formula; symmetry; system; theory; remark; result
C18H12BrN5O; P-1, #2; -; r2SCAN+rVV10; -; volume per atom 10.4 Å³ per atom
Sn2SiGe5C2; Cm, #8; (001) biaxial strain, ε = +1%; PBEsol; -; volume per atom 19.7 Å³ per atom
CdMgS2; R3m, #160; +1.5% biaxial strain in (0001), no Poisson relaxation; HSE06; -; calculated VBM–CBM gap 2.89 eV
WIn6O12; R-3, #148; neutral missing In atom, In-rich limit; r2SCAN; -; formation enthalpy 7.82 eV
Ta2Cu3Tl3S8; C2, #5; missing S atom, 4c position, (x, y, z) = (0.17, 1.0, 0.93), growth chemical potentials minimizing the defect's E_form; r2SCAN+rVV10 with HSE06 band edges; further charges may be stable; "energy of formation for net charge +2 with the electron chemical potential at the VBM 1.14 eV; energy of formation for net charge +1 with the electron chemical potential at the VBM 1.62 eV; energy of formation for net charge 0 with the electron chemical potential at the VBM 2.67 eV; energy of formation for net charge -1 with the electron chemical potential at the VBM 4.95 eV; energy of formation for net charge -2 with the electron chemical potential at the VBM 7.38 eV; energy of formation for net charge -3 with the electron chemical potential at the VBM 10.20 eV"
In2ZnNi2; Immm, #71; -; r2SCAN; -; "V_zz(Ni) -2.19 ×10²¹ V/m²; η_Q(Ni) 0.24; absolute value of eQV_zz/h at the nickel nucleus 8.57 MHz; position of the highest-frequency peak in the nickel NQR spectrum 4.32 MHz; V_zz(Zn) 8.82 ×10²¹ V/m²; η_Q(Zn) 0.87"
Sn2Ni3; R-3m, #166; -; r2SCAN; -; "reflectance at a wavelength of 450 nm 41 %; reflectance at a wavelength of 550 nm 53 %; reflectance at a wavelength of 633 nm 62 %; reflectance at a wavelength of 650 nm 63 %"
CsRbSn2O3; R-3m; -1.6% biaxial strain in the (10-10) plane; r2SCAN; without LO-TO splitting; ω_max(Γ) 702 1/cm
Nb5Te4(100)/As2Te3(001) junction; -; -; r2SCAN+rVV10; this method failed a lab check: work of separation; work of separation (WoS) 0.27 J m-2
SrMgAl2Sn; Imm2; -; r2SCAN; -; "Im ε_inter at ħω = 0.5 eV 38; Im ε_inter at ħω = 0.75 eV 20; Im ε_inter at ħω = 1 eV 16; Im ε_inter at ħω = 1.25 eV 19; Im ε_inter at ħω = 1.5 eV 21; Im ε_inter at ħω = 2 eV 26"
Al4Sb3As; R-3m, #166; under an applied pressure of 3 GPa; HSE06; -; volume per atom 21.1 Å³ per atom
LiNbO3-type manganese(II) titanate; -; (10-14) surface plane; r2SCAN+U; may be polar; E_surf 1.73 J m-2